{"formula": "SrMg₂SbBi", "sg": "P3m1", "xc": "r2SCAN", "lowest optical phonon at the zone centre (negative if imaginary) [cm⁻¹]": 65.90, "mean lattice thermal conductivity at 300 K [W/(m K)]": 4.702, "lattice thermal conductivity across the c axis at 300 K [W/(m K)]": 5.079, "lattice thermal conductivity along the c axis at 300 K [W/(m K)]": 3.949, "mean lattice thermal conductivity at 300 K with a single isotope of each element [W/(m K)]": 4.754}
{"formula": "CoPd₂", "sg": "Immm", "xc": "r2SCAN + spin-orbit coupling", "magnetic hardness parameter": 1.86, "bound on the energy product [kJ/m³]": 116, "spin magnetisation [T]": 0.76}
{"formula": "BeSiAs₂", "sg": "Pna2₁", "xc": "HSE06", "energy of formation [eV per atom]": -0.30}
{"formula": "Ra₂MgCl₆", "sg": "P2₁/c", "xc": "r2SCAN+rVV10", "field gradient Vzz (Ra) [×10²¹ V/m²]": 9.20, "field gradient's asymmetry (Ra)": 0.65, "field gradient Vzz (Mg) [×10²¹ V/m²]": -0.069, "field gradient's asymmetry (Mg)": 0.94, "quadrupole coupling size (Mg) [MHz]": 0.333, "highest NQR line (Mg) [MHz]": 0.089}
{"formula": "TiMo7", "sg": "Cmmm", "xc": "PBEsol", "density of states within about 0.2 eV of the Fermi level [states/eV per atom]": 0.698}
{"formula": "Sc₃S₄", "sg": "C2/m", "case": "-0.75% biaxial strain in the (010) plane", "xc": "r2SCAN", "lattice constant a [Å]": 12.13, "lattice constant b [Å]": 3.698, "lattice constant c [Å]": 6.360, "density [g/cm³]": 3.123, "mean distance to the nearest neighbour [Å]": 2.552, "shortest distance from Sc to its first shell of neighbours [Å]": 2.530}
{"formula": "AgIr(SO₄)₂", "sg": "C2/m", "case": "point defect Va_{O}, site 4i at 0.29 0 0.89, in the growth that favours it most", "xc": "r2SCAN with HSE06 band edges", "remark": "further charges may be stable", "formation energy with Fermi level at valence band top (charge 0) [eV]": 0.83}
{"formula": "Be₄Te₃O", "sg": "P-43m", "xc": "HSE06", "remark": "doubtful: it includes the strain energy of another functional's geometry", "energy of formation [eV per atom]": -0.66}
{"formula": "neptunocene (C₁₆H₁₆Np)", "xc": "r2SCAN+rVV10", "electrons per atom (filled shells, Np 6d)": 1.9, "electrons per atom (filled shells, Np 5f)": 4.0, "band centre from the valence band top (filled shells, Np 5f) [eV]": -0.31, "electrons per atom (filled shells, C 2p)": 3.2, "band centre from the valence band top (filled shells, C 2p) [eV]": -5.76, "electrons per atom (filled shells, H 1s)": 0.7}
{"formula": "AuAg₂In", "sg": "I4/mmm", "case": "point defect Mg_{Ag}, 1 in 18", "xc": "r2SCAN", "density of states within about 0.4 eV of the Fermi level [states/eV per atom]": 0.281}
{"formula": "Ti₃Pt₂PdZnIn₂", "sg": "Amm2", "case": "point defect Cᵢ⁰, 27-atom cell", "xc": "PBEsol", "density of states within about 0.4 eV of the Fermi level [states/eV per atom]": 0.609}
{"formula": "YSnSi", "sg": "Cmcm", "case": "119Sn nuclear gamma resonance (NGR) spectrum", "xc": "r2SCAN", "isomer shift against CaSnO3 or SnO2 (Sn) [mm/s]": 2.08, "quadrupole splitting (Sn) [mm/s]": 1.49, "field gradient Vzz (Sn) [×10²¹ V/m²]": -17.8, "field gradient's asymmetry (Sn)": 0.27}
{"formula": "BaSrV₂O₇", "sg": "C2", "xc": "HSE06+BSE", "binding energy of the lowest direct exciton [eV]": 2.192, "energy of the lowest bright exciton [eV]": 3.359, "refractive index at 589 nm with excitons": 1.938}
{"formula": "anatase-type ZrO2", "sg": "I41/amd", "xc": "r2SCAN", "mean Bader basin volume (Zr) [Å³]": 10.4, "mean Bader basin volume (O) [Å³]": 16.3}
{"formula": "WC-type zirconium monotelluride", "xc": "HSE06", "lowest optical phonon at the zone centre (negative if imaginary) [cm⁻¹]": 208.3}
{"formula": "BaPt2Al", "sg": "Pmmn", "xc": "G0W0@r2SCAN", "lifetime of electrons at 2 eV by G0W0 [fs]": 6.9, "inelastic mean free path of electrons at 2 eV by G0W0 [nm]": 3.0, "inelastic mean free path of electrons at 5 eV by G0W0 [nm]": 0.8, "lifetime of holes at 2 eV by G0W0 [fs]": 10.4, "inelastic mean free path of holes at 2 eV by G0W0 [nm]": 1.7}